Crystal & Space group & Method & Result \\
\hline
BaZnCd2O4 & P4/mmm, tetragonal & PBE & cell volume 127.8 Å³; number of atoms in the cell 8 \\
rhombohedral LaGaO3 & R-3c & PBEsol & cell volume (hexagonal axes) 351.1 Å³; number of formula units Z 6 \\
SrPd2Sn & R-3m, rhombohedral & PBEsol & cell volume (hexagonal axes, Z = 3) 280.4 Å³ \\
Ag2HfTe3 & C2/m, monoclinic & r2SCAN & cell volume 680.4 Å³; number of formula units Z 4; volume per atom 28.35 Å³ \\
LiAs3O8 & Cmmm & r2SCAN & cell volume (Z = 2) 218.6 Å³; volume per atom 9.110 Å³ \\
CdSe & R3m & Stillinger-Weber (force field) & cell volume (hexagonal axes) 996.6 Å³; number of formula units Z 18 \\
MgHfRh2 & Fm-3m, cubic & r2SCAN & cell volume 253.4 Å³; number of formula units Z 4; volume per atom 15.84 Å³ \\
Ca2InO3F & P4/nmm, tetragonal & SevenNet-0 (machine-learned potential) & cell volume 208.9 Å³; number of formula units Z 2 \\